Calculated properties

Tm3B5O12 (space group Pmna), C on O's site, site 4g at 0.25 0.34 0.25; r²SCAN with HSE06 band edges (remark: further charges may be stable); no. of unpaired e⁻ (charge +4) 0.00; no. of unpaired e⁻ (charge +2) 0.00; no. of unpaired e⁻ (charge +1) 1; no. of unpaired e⁻ (charge 0) 0.00; no. of unpaired e⁻ (charge -1) 1; no. of unpaired e⁻ (charge -2) 0.00
indium aluminum phosphide (In₇AlP₈) (space group F4̄3m), iron replacing indium (Fe_In), site 4a at 0 0 0; r²SCAN+rVV10 with HSE06 band edges; no. of unpaired e⁻ (charge 0) 5; no. of unpaired e⁻ (charge -1) 4
valentinite (antimony trioxide), tin replacing antimony (Sn_Sb); r²SCAN with HSE06 band edges; no. of unpaired e⁻ (charge +1) 0.00; no. of unpaired e⁻ (charge 0) 1; no. of unpaired e⁻ (charge -1) 0.00
FePS (space group P2₁/c), oxygen replacing sulfur (O_S); r²SCAN with HSE06 band edges (remark: further charges may be stable); no. of unpaired e⁻ (charge +2) 2; no. of unpaired e⁻ (charge +1) 1; no. of unpaired e⁻ (charge 0) 0.00; no. of unpaired e⁻ (charge -1) 1
BaBi2O4 (space group C2/m), K on Ba's site; r²SCAN+rVV10 with HSE06 band edges (remark: further charges may be stable); no. of unpaired e⁻ (charge 0) 1; no. of unpaired e⁻ (charge -1) 0.00
zinc-blende GaAs (space group F-43m), interstitial Cr; r²SCAN with HSE06 band edges (remark: further charges may be stable); no. of unpaired e⁻ (charge +2) 4; no. of unpaired e⁻ (charge +1) 5
BaSrAg2Te2F2 (space group P4mm), F vacancy; r²SCAN with HSE06 band edges; no. of unpaired e⁻ (charge +1) 0.00; no. of unpaired e⁻ (charge 0) 1
tricadmium silicate (space group P4/nmm), lithium replacing cadmium (Li_Cd), site 4d at 0 0 0; r²SCAN with HSE06 band edges (remark: further charges may be stable); no. of unpaired e⁻ (charge 0) 1; no. of unpaired e⁻ (charge -1) 0.00
magnesium mercury cadmium sulfide (MgHgCd₂S₄) (space group I4̄2m), nickel replacing magnesium (Ni_Mg); r²SCAN+rVV10 with HSE06 band edges; no. of unpaired e⁻ (charge +1) 3; no. of unpaired e⁻ (charge 0) 2; no. of unpaired e⁻ (charge -1) 1
Cd₄SeS₃ (space group R3m), nitrogen replacing selenium (N_Se); r²SCAN+rVV10 with HSE06 band edges (remark: further charges may be stable); no. of unpaired e⁻ (charge 0) 1; no. of unpaired e⁻ (charge -1) 0.00
stannite Cu₂HgSiTe₄, vacancy on the tellurium sublattice (V_Te); r²SCAN+rVV10 with HSE06 band edges; no. of unpaired e⁻ (charge 0) 0.00; no. of unpaired e⁻ (charge -1) 1; no. of unpaired e⁻ (charge -2) 0.00
paracelsian-type SrGa₂Si₂O₈, vacancy on the silicon sublattice (V_Si), site 4e at 0.45 0.7 0.06; r²SCAN with HSE06 band edges; no. of unpaired e⁻ (charge +2) 0.00; no. of unpaired e⁻ (charge +1) 1; no. of unpaired e⁻ (charge 0) 0.00; no. of unpaired e⁻ (charge -1) 1; no. of unpaired e⁻ (charge -2) 0.00; no. of unpaired e⁻ (charge -3) 1
magnesium tin sulfide (Mg₂SnS₄) (space group Pnma), vacancy on the tin sublattice (V_Sn); r²SCAN with HSE06 band edges (remark: further charges may be stable); no. of unpaired e⁻ (charge +2) 0.00; no. of unpaired e⁻ (charge 0) 0.00; no. of unpaired e⁻ (charge -2) 0.00; no. of unpaired e⁻ (charge -3) 1; no. of unpaired e⁻ (charge -4) 0.00
chalcopyrite magnesium silicon arsenide, silicon-on-arsenic antisite defect (Si_As); r²SCAN with HSE06 band edges; no. of unpaired e⁻ (charge +1) 0.00; no. of unpaired e⁻ (charge 0) 1; no. of unpaired e⁻ (charge -1) 0.00
tetragonal strontium magnesium molybdate, strontium-on-magnesium antisite defect (Sr_Mg); r²SCAN with HSE06 band edges (remark: further charges may be stable); no. of unpaired e⁻ (charge +1) 1; no. of unpaired e⁻ (charge 0) 0.00
K2TeI6 (space group P21/c), Ba on K's site; r²SCAN+rVV10 with HSE06 band edges (remark: further charges may be stable); no. of unpaired e⁻ (charge +1) 0.00; no. of unpaired e⁻ (charge 0) 1
Sb₂S₆O₂₁ (space group P1̄), magnesium replacing antimony (Mg_Sb), site 2i at 0.24 0.08 0.74; r²SCAN+rVV10 with HSE06 band edges (remark: further charges may be stable); no. of unpaired e⁻ (charge 0) 1; no. of unpaired e⁻ (charge -1) 0.00
calcium silver oxide (CaAg₂O₄) (space group I4₁/a), calcium-on-silver antisite defect (Ca_Ag); r²SCAN with HSE06 band edges (remark: further charges may be stable); no. of unpaired e⁻ (charge 0) 1; no. of unpaired e⁻ (charge -1) 0.00
Hf2Pd2AlSb (space group I-42d), N on Sb's site; r²SCAN with HSE06 band edges (remark: further charges may be stable); no. of unpaired e⁻ (charge -1) 1
Hf2ON2 (space group P1), N vacancy, site 1a at 0.98 0.2 0.92; r²SCAN with HSE06 band edges (remark: further charges may be stable); no. of unpaired e⁻ (charge +3) 0.00; no. of unpaired e⁻ (charge +2) 1; no. of unpaired e⁻ (charge +1) 0.00
calcium silicon nitride (space group Pbca), nitrogen interstitial (Nᵢ); r²SCAN with HSE06 band edges (remark: further charges may be stable); no. of unpaired e⁻ (charge +3) 0.00; no. of unpaired e⁻ (charge +1) 2; no. of unpaired e⁻ (charge 0) 1; no. of unpaired e⁻ (charge -1) 0.00; no. of unpaired e⁻ (charge -3) 0.00
Sr₅CaAl₂O₈F₂ (space group Fmm2), lanthanum replacing calcium (La_Ca); r²SCAN with HSE06 band edges (remark: further charges may be stable); no. of unpaired e⁻ (charge +1) 0.00; no. of unpaired e⁻ (charge 0) 1
NaBa3TaO6 (space group R-3c), Ba vacancy; r²SCAN with HSE06 band edges; no. of unpaired e⁻ (charge +1) 1; no. of unpaired e⁻ (charge 0) 0.00; no. of unpaired e⁻ (charge -1) 1; no. of unpaired e⁻ (charge -2) 0.00
indium aluminum nitride (InAlN₂) (space group Pmc2₁), nitrogen-on-aluminum antisite defect (N_Al); r²SCAN with HSE06 band edges; no. of unpaired e⁻ (charge +2) 0.00; no. of unpaired e⁻ (charge +1) 1; no. of unpaired e⁻ (charge 0) 0.00; no. of unpaired e⁻ (charge -2) 0.00